We ran DFT-r2SCAN on Sc4GaSbN in Cmcm and found that its Sb 5s orbital occupancy per atom is 1.5, its antimony 5s band centre (filled states only, Fermi level at zero) is -10.39 eV, its Sb 5p orbital occupancy per atom is 4.0, its antimony 5p band centre (filled states only, Fermi level at zero) is -3.50 eV, its N 2p orbital occupancy per atom is 4.2 and its nitrogen 2p band centre (filled states only, Fermi level at zero) is -4.62 eV.
When LaScMnGe2 in I-4m2 is calculated with DFT-r2SCAN, the Mn 3d orbital occupancy per atom is 5.5, the manganese 3d band centre (filled states only, Fermi level at zero) is -3.28 eV, the Ge 4s orbital occupancy per atom is 1.4, the germanium 4s band centre (filled states only, Fermi level at zero) is -8.66 eV, the Ge 4p orbital occupancy per atom is 3.2 and the germanium 4p band centre (filled states only, Fermi level at zero) is -2.45 eV.
We ran DFT-r2SCAN on Y2Ge2O7 in C2/m and found that its Y 4d orbital occupancy per atom is 1.1, its yttrium 4d band centre (filled states only, valence band top at zero) is -2.29 eV, its Ge 4s orbital occupancy per atom is 0.5, its germanium 4s band centre (filled states only, valence band top at zero) is -6.66 eV, its Ge 4p orbital occupancy per atom is 1.0 and its germanium 4p band centre (filled states only, valence band top at zero) is -3.56 eV.
When Sr3Ag3Ga8 in Immm is calculated with DFT-r2SCAN, the Ag 4d orbital occupancy per atom is 9.8, the silver 4d band centre (filled states only, Fermi level at zero) is -5.01 eV, the Ga 4s orbital occupancy per atom is 1.2, the gallium 4s band centre (filled states only, Fermi level at zero) is -6.35 eV, the Ga 4p orbital occupancy per atom is 2.4 and the gallium 4p band centre (filled states only, Fermi level at zero) is -2.78 eV.
We ran DFT-r2SCAN on Sc3RhIn3Si2 in P-62m and found that its Sc 3d orbital occupancy per atom is 1.9, its scandium 3d band centre (filled states only, Fermi level at zero) is -2.18 eV, its Rh 4d orbital occupancy per atom is 8.4, its rhodium 4d band centre (filled states only, Fermi level at zero) is -2.82 eV, its In 5s orbital occupancy per atom is 1.0 and its indium 5s band centre (filled states only, Fermi level at zero) is -6.92 eV.
When BaLa5S6 in C2/m is calculated with r2SCAN+rVV10, the Ba 5p orbital occupancy per atom is 5.9, the barium 5p band centre (filled states only, Fermi level at zero) is -13.79 eV, the La 5d orbital occupancy per atom is 2.1, the La 4f orbital occupancy per atom is 0.2, the lanthanum 4f band centre (filled states only, Fermi level at zero) is -2.59 eV and the S 3p orbital occupancy per atom is 4.6.
When LaPd4In2Ga in R-3m is calculated with DFT-r2SCAN, the Ga 4p orbital occupancy per atom is 2.1 and the gallium 4p band centre (filled states only, Fermi level at zero) is -4.12 eV.
We ran DFT-r2SCAN on ScZrIn3 in P21/c and found that its Sc 3d orbital occupancy per atom is 1.9, its scandium 3d band centre (filled states only, Fermi level at zero) is -1.29 eV, its Zr 4d orbital occupancy per atom is 3.2, its zirconium 4d band centre (filled states only, Fermi level at zero) is -1.42 eV, its In 5s orbital occupancy per atom is 1.1 and its indium 5s band centre (filled states only, Fermi level at zero) is -5.61 eV.
When CrAl7 in Fm-3m is calculated with DFT-r2SCAN, the Cr 3d orbital occupancy per atom is 5.2, the chromium 3d band centre (filled states only, Fermi level at zero) is -2.10 eV, the Al 3p orbital occupancy per atom is 2.1 and the aluminum 3p band centre (filled states only, Fermi level at zero) is -4.37 eV.
When Ca2Mg5Zn4 in Immm is calculated with DFT-r2SCAN, the Zn 3d orbital occupancy per atom is 10 and the zinc 3d band centre (filled states only, Fermi level at zero) is -7.47 eV.
When Cu3Zn in I4/mmm is calculated with DFT-r2SCAN, the Cu 3d orbital occupancy per atom is 9.8, the copper 3d band centre (filled states only, Fermi level at zero) is -3.22 eV, the Zn 3d orbital occupancy per atom is 10 and the zinc 3d band centre (filled states only, Fermi level at zero) is -7.72 eV.
When K8As2Se in Immm is calculated with r2SCAN+rVV10, the K 3p orbital occupancy per atom is 6.0, the potassium 3p band centre (filled states only, valence band top at zero) is -14.92 eV, the As 4s orbital occupancy per atom is 1.8, the arsenic 4s band centre (filled states only, valence band top at zero) is -8.44 eV, the As 4p orbital occupancy per atom is 4.8 and the arsenic 4p band centre (filled states only, valence band top at zero) is -0.36 eV.
We ran r2SCAN+rVV10 on Y2MnFeCl2 in P3m1 and found that its Y 4d orbital occupancy per atom is 1.9, its yttrium 4d band centre (filled states only, Fermi level at zero) is -2.76 eV, its Mn 3d orbital occupancy per atom is 5.8, its manganese 3d band centre (filled states only, Fermi level at zero) is -2.65 eV, its Fe 3d orbital occupancy per atom is 6.8 and its iron 3d band centre (filled states only, Fermi level at zero) is -2.73 eV.
We ran DFT-r2SCAN on CaRh2As2 in P4/nmm and found that its Rh 4d orbital occupancy per atom is 8.4, its rhodium 4d band centre (filled states only, Fermi level at zero) is -2.98 eV, its As 4s orbital occupancy per atom is 1.6, its arsenic 4s band centre (filled states only, Fermi level at zero) is -12.00 eV, its As 4p orbital occupancy per atom is 3.7 and its arsenic 4p band centre (filled states only, Fermi level at zero) is -4.35 eV.
When Ti4ZnAlC2 in P-6m2 is calculated with DFT-r2SCAN, the Ti 3d orbital occupancy per atom is 2.8, the titanium 3d band centre (filled states only, Fermi level at zero) is -2.10 eV, the Zn 3d orbital occupancy per atom is 10, the zinc 3d band centre (filled states only, Fermi level at zero) is -6.79 eV, the Al 3p orbital occupancy per atom is 2.4 and the aluminum 3p band centre (filled states only, Fermi level at zero) is -2.47 eV.
We ran DFT-r2SCAN on CrPd5Ag2 in I4/mmm and found that its Cr 3d orbital occupancy per atom is 4.8, its chromium 3d band centre (filled states only, Fermi level at zero) is -1.81 eV, its Pd 4d orbital occupancy per atom is 9.4, its palladium 4d band centre (filled states only, Fermi level at zero) is -2.49 eV, its Ag 4d orbital occupancy per atom is 9.8 and its silver 4d band centre (filled states only, Fermi level at zero) is -4.38 eV.
We ran DFT-r2SCAN on SrCa2Al4 in Immm and found that its Al 3p orbital occupancy per atom is 2.7 and its aluminum 3p band centre (filled states only, Fermi level at zero) is -1.82 eV.
When ordered Mg0.25Zn0.75Se in P-43m is calculated with DFT-r2SCAN, the Zn 3d orbital occupancy per atom is 10, the zinc 3d band centre (filled states only, valence band top at zero) is -6.18 eV, the Se 4p orbital occupancy per atom is 5.2 and the selenium 4p band centre (filled states only, valence band top at zero) is -2.14 eV.
We ran r2SCAN+U on BaDyFe2O5 in Pmma and found that its O 2p orbital occupancy per atom is 5.1 and its oxygen 2p band centre (filled states only, valence band top at zero) is -3.70 eV.
We ran r2SCAN+rVV10 on TlAsCl4 in P21/c and found that its Tl 6s orbital occupancy per atom is 2.0, its thallium 6s band centre (filled states only, valence band top at zero) is -2.92 eV, its Tl 6p orbital occupancy per atom is 0.8, its As 4s orbital occupancy per atom is 1.9, its arsenic 4s band centre (filled states only, valence band top at zero) is -9.46 eV and its As 4p orbital occupancy per atom is 2.3.
We ran DFT-r2SCAN on Rb3K2AgF6 in C2/m and found that its F 2p orbital occupancy per atom is 5.8 and its fluorine 2p band centre (filled states only, valence band top at zero) is -2.32 eV.
When LaRu2Ge2 in I4/mmm is calculated with DFT-r2SCAN, the La 5d orbital occupancy per atom is 2.0, the lanthanum 5d band centre (filled states only, Fermi level at zero) is -2.67 eV, the La 4f orbital occupancy per atom is 0.2, the lanthanum 4f band centre (filled states only, Fermi level at zero) is -1.84 eV, the Ru 4d orbital occupancy per atom is 7.5 and the ruthenium 4d band centre (filled states only, Fermi level at zero) is -2.21 eV.
When LaY2Pd9 in R-3m is calculated with DFT-r2SCAN, the Pd 4d orbital occupancy per atom is 9.3 and the palladium 4d band centre (filled states only, Fermi level at zero) is -2.88 eV.
When ZnGaON in P3m1 is calculated with DFT-r2SCAN, the Zn 3d orbital occupancy per atom is 9.9, the zinc 3d band centre (filled states only, valence band top at zero) is -5.93 eV, the Ga 4s orbital occupancy per atom is 0.7, the gallium 4s band centre (filled states only, valence band top at zero) is -7.85 eV, the Ga 4p orbital occupancy per atom is 0.9 and the gallium 4p band centre (filled states only, valence band top at zero) is -4.92 eV.
We ran DFT-r2SCAN on Au4Sn2Sb in P21/m and found that its Sb 5s orbital occupancy per atom is 1.8, its antimony 5s band centre (filled states only, Fermi level at zero) is -9.31 eV, its Sb 5p orbital occupancy per atom is 3.2 and its antimony 5p band centre (filled states only, Fermi level at zero) is -3.52 eV.
We ran DFT-r2SCAN on V3Mo2Rh in P4/mmm and found that its V 3d orbital occupancy per atom is 3.8, its vanadium 3d band centre (filled states only, Fermi level at zero) is -2.07 eV, its Mo 4d orbital occupancy per atom is 5.4, its molybdenum 4d band centre (filled states only, Fermi level at zero) is -2.41 eV, its Rh 4d orbital occupancy per atom is 8.3 and its rhodium 4d band centre (filled states only, Fermi level at zero) is -3.53 eV.
We ran DFT-r2SCAN on Ga4Sn in C2/m and found that its Ga 4s orbital occupancy per atom is 1.1, its gallium 4s band centre (filled states only, Fermi level at zero) is -6.30 eV, its Ga 4p orbital occupancy per atom is 2.0, its gallium 4p band centre (filled states only, Fermi level at zero) is -3.97 eV, its Sn 5s orbital occupancy per atom is 1.6 and its tin 5s band centre (filled states only, Fermi level at zero) is -6.24 eV.
We ran DFT-r2SCAN on Bi2TiO5 in C2/c and found that its O 2p orbital occupancy per atom is 5.0 and its oxygen 2p band centre (filled states only, valence band top at zero) is -2.52 eV.
When Ta2Nb5V in I4/mmm is calculated with DFT-r2SCAN, the Ta 5d orbital occupancy per atom is 3.9, the tantalum 5d band centre (filled states only, Fermi level at zero) is -1.73 eV, the Nb 4d orbital occupancy per atom is 4.3, the niobium 4d band centre (filled states only, Fermi level at zero) is -1.73 eV, the V 3d orbital occupancy per atom is 3.8 and the vanadium 3d band centre (filled states only, Fermi level at zero) is -1.38 eV.
We ran DFT-r2SCAN on Ca3Cu2Al3 in Pnma and found that its Cu 3d orbital occupancy per atom is 9.8, its copper 3d band centre (filled states only, Fermi level at zero) is -3.36 eV, its Al 3p orbital occupancy per atom is 2.8 and its aluminum 3p band centre (filled states only, Fermi level at zero) is -1.94 eV.
When HfAuZn2 in P4/mmm is calculated with DFT-r2SCAN, the Hf 5d orbital occupancy per atom is 3.7, the hafnium 5d band centre (filled states only, Fermi level at zero) is -2.32 eV, the Au 5d orbital occupancy per atom is 9.6, the gold 5d band centre (filled states only, Fermi level at zero) is -5.24 eV, the Zn 3d orbital occupancy per atom is 10 and the zinc 3d band centre (filled states only, Fermi level at zero) is -7.30 eV.
We ran r2SCAN+rVV10 on W3MoTe2Se2S4 in P3m1 and found that its W 5d orbital occupancy per atom is 5.0, its tungsten 5d band centre (filled states only, Fermi level at zero) is -3.54 eV, its Mo 4d orbital occupancy per atom is 5.1, its molybdenum 4d band centre (filled states only, Fermi level at zero) is -4.18 eV, its Te 5s orbital occupancy per atom is 1.8 and its tellurium 5s band centre (filled states only, Fermi level at zero) is -11.59 eV.